Simulation summary

| compound | space group | system | method | remark | result |
|---|---|---|---|---|---|
| As2 B3 In1 P2 | Amm2 | - | RPA@r2SCAN | doubtful: it includes the strain energy of another functional's geometry | formation energy 0.10 eV/atom |
| Pd1 Pt1 S2 | Pmna | - | r2SCAN | - | volume 18.8 Å³/atom |
| Au3 Cs8 I4 | C2/m | - | r2SCAN+rVV10 | - | electron mass (along b) 0.62 m_e; electron mass (at 18° from c) 1.2 m_e; electron mass (at 18° from the normal to the bc plane) 1.8 m_e |
| As4 Ba4 Hf1 | P4$_{2}$/nmc | - | r2SCAN+rVV10 | - | formation energy -1.35 eV/atom |
| Ca1 Pd5 Si2 Y1 | P4/mmm | - | r2SCAN | - | interband ε2 (3 eV) 8.7; interband ε2 (5 eV) 5.8 |
| AlCr3VS8 | R3m | at 300 K | r2SCAN | - | lattice thermal conductivity within one 100 nm grain (a) 4.3 W/(m K); lattice thermal conductivity within one 100 nm grain (b) 4.3 W/(m K); lattice thermal conductivity within one 100 nm grain (c) 4.1 W/(m K) |
| Cr8 Mo1 | I4/mmm | - | r2SCAN | - | states at the Fermi level 0.16 per eV per atom |
| Mn5O8 | C2/m | - | r2SCAN+U | - | calculated Kane energy of the transition across the least direct gap 0.22 eV; calculated height of the onset of absorption above the band gap 0.06 eV; birefringence at 589 nm 0.615; refractive index at 589 nm 3.17 |
| Mg1 Pt2 Si2 | P2$_{1}$/m | - | r2SCAN | - | magnetic moment 0.00 μB/atom |
| La1 Mg3 Pd2 | C2/m | - | r2SCAN | - | reflectance (450 nm) 49 %; reflectance (550 nm) 65 %; reflectance (633 nm) 70 %; reflectance (650 nm) 70 % |
| F1 Se2 Tl2 V1 | P2$_{1}$/m | - | HSE06 | - | calculated least direct gap 1.35 eV; calculated band gap with spin-orbit coupling 1.21 eV |
| Er3 F5 O2 | Pnma | - | r2SCAN | - | elastic constant (C11) 230 GPa; elastic constant (C12) 73.1 GPa; elastic constant (C13) 98.0 GPa; elastic constant (C22) 187 GPa; elastic constant (C23) 73.2 GPa; elastic constant (C33) 193 GPa |
| InGaAl2O6 | C2/c | electrons | HSE06+SOC | - | Seebeck coefficient at 300 K (doping 1e+18 per cm³) -363 μV/K; Seebeck coefficient at 300 K (doping 1e+19 per cm³) -177 μV/K; Seebeck coefficient at 300 K (doping 1e+20 per cm³) -51 μV/K |
| Ga2TeS2 | Cc | F on S's site, site 4a at 0.19 0.09 0.61, in the growth that favours it most | r2SCAN+rVV10 with HSE06 band edges | - | formation energy with Fermi level at valence band top (charge +1) -0.23 eV; formation energy with Fermi level at valence band top (charge 0) 1.46 eV; formation energy with Fermi level at valence band top (charge -1) 2.90 eV |
| (112)-oriented tetragonal silicon disulfide surface | I$\bar{4}$2d | a half-occupied layer of S termination above Si, from the bulk band edges | r2SCAN | - | surface electron affinity 3.33 eV |
| Pd5 Sr1 Y4 | P4/mmm | - | r2SCAN | - | plasma frequency 5.05 eV; rms Fermi velocity 6.20 ×10⁵ m/s; resistivity times mean free path 12.6 ×10⁻¹⁶ Ω m²; lowest plasma frequency 3.99 eV; highest plasma frequency 5.50 eV; resistivity times mean free path along best axis 11.0 ×10⁻¹⁶ Ω m² |
| Zn$_{2}$NF (zinc nitride fluoride) | Pna2$_{1}$ | - | r2SCAN | without LO-TO splitting | highest zone-center phonon 772 cm-1 |
| Al2 Bi2 Se5 | P$\bar{3}$m1 | - | r2SCAN+rVV10 | - | calculated band gap 0.00 eV |
| YZr5N6 | C2/m | - | r2SCAN+rVV10 | - | work of adhesion to Cu(111) by r2SCAN+rVV10 2.11 J/m²; energy of the interface with Cu(111) by r2SCAN+rVV10 1.53 J/m²; wetting ratio with Cu(111) by r2SCAN+rVV10 0.57 |
| As4 O9 Sm2 | P$\bar{1}$ | - | r2SCAN | - | electron density of states mass 2.2 m_e; effective density of conduction states at 300 K 8.4e+19 per cm³; distance to the next conduction band 0.23 eV; hole mass 2.1 m_e; hole density of states mass 4.0 m_e; effective density of valence states at 300 K 2e+20 per cm³ |
| Si (111) with a ScSi overlayer, with interfacial Se | - | - | r2SCAN | - | interface energy 0.60 J/m² |
| Ga1 V6 Zn1 | Amm2 | - | r2SCAN | - | volume 13.5 Å³/atom |
| GaAlN2 | I-42d | - | r2SCAN | - | highest phonon frequency 844 cm-1; highest longitudinal phonon frequency at gamma 844 cm-1; mean phonon frequency 477 cm-1; Debye temperature of the mean phonon frequency 915 K; widest phonon gap 65 cm-1; zero point energy 88.7 meV/atom |
| K4 O8 Pb3 | R$\bar{3}$m | - | r2SCAN | - | density 5.64 g/cm³; energy above competing phases 77 meV/atom; cohesive energy 3.57 eV/atom |
| Fe2 Mn2 Pd3 | Imm2 | - | HSE06 | - | density of states within about 0.4 eV of the Fermi level 0.318 states/eV per atom; spin polarisation near the Fermi level -32.87 %; largest spin moment on one atom 3.875 μB |
| Al1 Ge1 Li3 O5 | Pna2$_{1}$ | - | r2SCAN | - | largest longitudinal e 1.05 C/m²; largest longitudinal d 9.3 pC/N; largest shear d 11.7 pC/N; size of hydrostatic d 1.2 pC/N; largest longitudinal g 126 mV m/N; largest thickness coupling k2 10.4 % |
| Ag1 S4 Sb1 Sn1 | Imma | - | r2SCAN | - | bulk modulus 61 GPa |
| K2 O18 Te4 U3 | P$\bar{1}$ | - | r2SCAN | - | nearest neighbours (U–O) 1.82 Å; nearest neighbours (Te–O) 1.85 Å; nearest neighbours (K–O) 2.70 Å |
| Au2 Er1 | I4/mmm | - | r2SCAN | - | mean Bader basin volume (Er) 14.4 Å³; mean Bader basin volume (Au) 23.1 Å³ |
| La3CoAl2O9 | P-3m1 | - | r2SCAN+U | has imaginary modes | most imaginary phonon frequency -119 cm-1; highest phonon frequency 797 cm-1; highest longitudinal phonon frequency at gamma 795 cm-1 |
| Cl6 K3 Mg1 Na1 | R$\bar{3}$c | - | r2SCAN+rVV10 | - | calculated least direct gap 5.97 eV |
| YSiTe3 | R-3 | - | the study of doping limits (r2SCAN+rVV10, against HSE06's band edges) | - | p-type doping limit above the valence-band top 0.28 eV; n-type doping limit below the conduction-band bottom -0.38 eV |